Simulation summary

r²SCAN gives La3Ag2In (space group P4/mmm) a second-order elastic constant C11 of 68.4 GPa, a second-order elastic constant C12 of 39.8 GPa, a second-order elastic constant C13 of 47.9 GPa, a second-order elastic constant C33 of 67.5 GPa, a second-order elastic constant C44 of 23.2 GPa and a second-order elastic constant C66 of 29.0 GPa.

r²SCAN gives Sc2GaAs (space group Cmcm) a Sc 3d projected DOS at the Fermi level (states/eV per Sc atom) of 0.68, a Ga 4s projected DOS at the Fermi level (states/eV per Ga atom) of 0.013, a Ga 4p projected DOS at the Fermi level (states/eV per Ga atom) of 0.23, an As 4s projected DOS at the Fermi level (states/eV per As atom) of 0.001 and an As 4p projected DOS at the Fermi level (states/eV per As atom) of 0.045.

r²SCAN+rVV10 gives Cu2TlCsI4 (space group I222, No. 23) a calculated energy gap of 2.75 eV.

r²SCAN predicts that Ta2Nb2BiSe (space group Pmma) has a net magnetization of 0.00 μB/atom.